Simulation summary

Compound  Symmetry  Theory  Result
La$_{3}$AsOS$_{2}$  C2/m, No. 12  GGA-PBEsol  atomic volume 24.3 Å^3/atom
Sc2HfZn3  P4/mmm  r²SCAN  Re ε$_{r}$ at 633 nm wavelength 2.9; imaginary dielectric function ε$_{2}$(633 nm) 21